First-principles data

With rSCAN, we obtain for PtAu in Pm-3m a volume of the unit cell (2 atoms) of 33.15 Å³.
Calculations on ZnPdRhCa$_2$ in Cm, no. 8 with DFT-PBEsol yield a cell volume V of 201.1 Å³, a number of atoms in the cell of 10 and a volume per atom of 20.11 Å³.
With revPBE, we obtain for Cd4Zn2S5Te in P3m1 a unit cell volume of 312.2 Å³ and a number of atoms in the cell of 12.
With DFT (LDA), we obtain for PtVS$_4$ in P2/m, no. 10 a unit cell volume of 100.4 Å³ and a number of formula units Z of 1.
With DFT-r2SCAN, we obtain for Ga$_3$Ir$_4$Ru$_2$V$_3$ in Imm2, no. 44 a unit-cell volume of 330.0 Å³, a number of formula units Z of 2 and a volume per atom of 13.75 Å³.
With DFT-PBE, we obtain for NaNbSe2 in P63/mmc a conventional cell volume of 166.0 Å³ and a number of formula units Z of 2.
Calculations on InCuRhSc in F$\bar{4}$3m, no. 216 with DFT-r2SCAN yield a unit-cell volume (16 atoms) of 262.9 Å³.
With DFT-r2SCAN, we obtain for Ba2ZnN2 in I4/mmm a cell volume (10 atoms) of 225.0 Å³.